Crystal & Space group & Method & Result \\
\hline
AgGeNS & C2/c & PBEsol & volumetric mass density 4.822 g/cm^3; mean NN distance 1.999 Å; b-axis length 10.36 Å; unit-cell parameter c 6.923 Å; angle between the a and c axes of the conventional cell 102.1 °; average distance between each Ge atom and its closest neighbour 1.830 Å \\
Pb₅Sn₂Si & R3m & PBEsol & volumetric mass density 7.361 g/cm^3; mean NN distance 2.826 Å; lattice constant a 4.692 Å; unit-cell parameter c 46.19 Å; average nearest-neighbor distance around Si (CN = 4) 2.766 Å; average nearest-neighbor distance around Pb (CN = 4) 2.899 Å \\
OsRb₂F₆ & P-3m1 & r²SCAN & ab-plane hole mass 12 m0 \\
GdRb₅O₄ & Pmmn & r2SCAN+rVV10 & formation energy relative to the convex hull 22 meV/atom; cohesive energy per atom 3.81 eV per atom; volumetric mass density 4.34 g/cm^3 \\